Simulation summary

1. Li3GaAs2 (space group No. 224): r2SCAN meta-GGA cell volume 214.2 Å³, number of formula units Z 2
2. ZnSiN2 (space group No. 156): PET-OMat-S (machine-learned potential) cell volume (4 atoms) 43.09 Å³
3. Ti8C2N3 (space group No. 12): r2SCAN meta-GGA cell volume (Z = 2) 306.8 Å³
4. Ba2ZrSnO6 (space group P4/mmm): r2SCAN meta-GGA cell volume (10 atoms) 144.8 Å³
5. Hf2Zr2CN3 (space group No. 156): SG4 cell volume 94.30 Å³, number of atoms in the cell 8
6. CdZn3S3Se (space group No. 6): PET-MAD-S 1.6 (machine-learned potential) cell volume 173.9 Å³, number of formula units Z 1
7. Zr3AuGa (space group No. 102): r2SCAN meta-GGA cell volume (20 atoms) 406.2 Å³
8. Li2LaBiSe4 (space group P2/m): PET-MAD-S 1.6+D3(BJ) (machine-learned potential) cell volume (Z = 1) 194.4 Å³